First-principles data

TiAl2 in P-3m1, no. 164 | EAM (force field) | cell volume V (3 atoms): 51.88 Å³
ZnPb2SnTe4 in P2/m, no. 10 | DFT-PBEsol | unit cell volume (8 atoms): 239.7 Å³ | volume per atom: 29.96 Å³
Rh2Cu2Zn in R-3m, no. 166 | DFT-PBEsol | unit cell volume (hexagonal axes): 191.0 Å³ | number of formula units Z: 3 | volume per atom: 12.73 Å³
Ca4SnPbTe6 in C2/m | DFT-PBEsol | unit-cell volume: 762.7 Å³ | number of atoms in the cell: 24 | volume per atom: 31.78 Å³
Ta2V3Re6Si in Amm2, no. 38 | DFT (r2SCAN) | conventional cell volume (24 atoms): 349.6 Å³
Rb3TcH6 in Fm-3m, no. 225 | DFT-PBEsol | volume of the conventional unit cell: 682.0 Å³ | number of formula units Z: 4 | volume per atom: 17.05 Å³
Fe2PtNi4 in Cm, no. 8 | DFT-PBEsol | cell volume (Z = 2): 160.1 Å³ | volume per atom: 11.44 Å³
ordered WSe1.5S0.5 in Cmce, no. 64 | DFT (r2SCAN) | volume of the conventional unit cell (48 atoms): 1014 Å³ | volume per atom: 21.12 Å³
Hf2MoN3 in Immm, no. 71 | HSE03+SOC | volume of the conventional unit cell: 132.9 Å³ | number of formula units Z: 2
SnZnSe2 in R3m, no. 160 | r2SCAN+D3(BJ) | unit cell volume (hexagonal axes): 325.2 Å³ | number of formula units Z: 3
BaSrPtZn in R3m, no. 160 | vdW-DF3-opt1 | unit-cell volume (hexagonal axes, 12 atoms): 400.2 Å³
W3VS8 in Pmm2, no. 25 | PBE+D3(BJ) | cell volume (Z = 1): 205.2 Å³ | volume per atom: 17.10 Å³
rock-salt YS | vdW-DF3-opt2 | cell volume (Z = 4): 165.8 Å³
Mg4PdZn in I422 | DFT (r2SCAN) | volume of the conventional unit cell (12 atoms): 226.8 Å³
CaInO2 in P4/mmm, no. 123 | DFT (r2SCAN) | unit cell volume: 57.28 Å³ | number of atoms in the cell: 4
In2Ga2AsP3 in P3m1 | PET-OMAD-S (machine-learned potential) | volume of the unit cell: 187.2 Å³ | number of formula units Z: 1
Ni2CrF6 in P42/mnm, no. 136 | r2SCAN+U | volume of the conventional unit cell (18 atoms): 209.2 Å³
Pt2TaGa in P63/mmc, no. 194 | DFT (r2SCAN) | cell volume (8 atoms): 130.4 Å³ | volume per atom: 16.30 Å³
WTiO4 in Pmn21, no. 31 | MACE-MPA-0 (machine-learned potential) (remark: doubtful: it relaxed to a cell whose proportions differ from the given one's by over 8%) | volume of the conventional unit cell (Z = 2): 139.1 Å³ | volume per atom: 11.59 Å³
Mo3S4 in R-3 | DFT (r2SCAN) | unit cell volume (hexagonal axes): 810.5 Å³ | number of formula units Z: 6 | volume per atom: 19.30 Å³
Li3Pd in I4/mmm, no. 139 | DFT-PBEsol | unit cell volume (Z = 2): 113.5 Å³
Sc2CuGa3 in Pmm2, no. 25 | DFT-PBEsol | unit cell volume: 99.66 Å³ | number of formula units Z: 1
WNb2S2Te4 in P3m1, no. 156 | r2SCAN+D3(BJ) | volume of the unit cell (9 atoms): 217.3 Å³
MoRu2Cu in P4/mmm, no. 123 | mBEEF | unit cell volume: 53.89 Å³ | number of atoms in the cell: 4
NaPb in P4/mmm, no. 123 | DFT (LDA) | unit cell volume: 52.04 Å³ | number of atoms in the cell: 2 | volume per atom: 26.02 Å³
Ag2HBr in P4/nmm, no. 129 | PET-MAD-S 1.6 (machine-learned potential) (remark: doubtful: it relaxed to a cell whose proportions differ from the given one's by over 8%) | unit cell volume (Z = 2): 143.6 Å³
AlNbO4 in Pbcn, no. 60 | DFT (r2SCAN) | unit-cell volume: 240.8 Å³ | number of formula units Z: 4
Ag3Cu in Pm-3m | vdW-DF3-opt1 | cell volume V: 62.39 Å³ | number of atoms in the cell: 4
ordered Cs0.5Rb2.5AuBr2 in C2/m, no. 12 | r2SCAN+D4 | volume of the unit cell (24 atoms): 1015 Å³
GdBi7In8S24 in Cm, no. 8 | HSEsol | unit cell volume: 1983 Å³ | number of atoms in the cell: 80
Cs3FeCl5 in Cmcm, no. 63 | r2SCAN+rVV10 | unit cell volume (Z = 4): 1096 Å³
HfO in P-62m, no. 189 | hybrid DFT (HSE06) | unit-cell volume (Z = 3): 74.56 Å³ | volume per atom: 12.43 Å³